[GGA-PBEsol] ZrMo3N4 (Pm-3m): cell volume V (Z = 1) = 82.64 Å³
[r2SCAN+D4] CdWCl6 (P-6m2): unit-cell volume = 276.1 Å³, number of formula units Z = 1
[MACE-MPA-0 (machine-learned potential)] barium plumbate (R-3): unit cell volume (hexagonal axes, 30 atoms) = 541.4 Å³, volume per atom = 18.05 Å³
[OFR2] Zr2Sn (I4/mmm): cell volume V = 268.2 Å³, number of formula units Z = 4
[LDA] WCu4 (I4/mmm): volume of the conventional unit cell = 119.4 Å³, number of atoms in the cell = 10
[vdW-DF] Pd4Au5 (C2/m): unit cell volume = 323.6 Å³, number of atoms in the cell = 18, volume per atom = 17.98 Å³
[r²SCAN] InGaAl3Sb5 (Imm2): cell volume V = 609.9 Å³, number of atoms in the cell = 20
[r²SCAN] NaBaVF6 (P312): cell volume V (9 atoms) = 146.7 Å³, volume per atom = 16.30 Å³
[r²SCAN] MgFe2Ir2 (P4/nmm): conventional cell volume (Z = 2) = 144.9 Å³
[GGA-PBEsol] CaZn2La (Fm-3m): cell volume (Z = 4) = 390.4 Å³
[r²SCAN] Zr2Mn2InGa (Cmcm): unit cell volume = 439.9 Å³, number of formula units Z = 4
[GGA-PBEsol] RbGaBr2Cl (P-1): conventional cell volume (10 atoms) = 345.6 Å³, volume per atom = 34.56 Å³